Computed values

Task: estimate the DFT (PBEsol) result for the zirconium aluminum silicide Zr$_2$AlSi$_2$ (No. 15).
Answer: cell volume V 334.0 Å³, number of atoms in the cell 20 and volume per atom 16.70 Å³